DFT results

| Compound | Method | Average linear CTE (300–800 K) [ppm/°C] |
|---|---|---|
| zircon-type HoO4V | PET-OMat corrected by r²SCAN | 6.3 |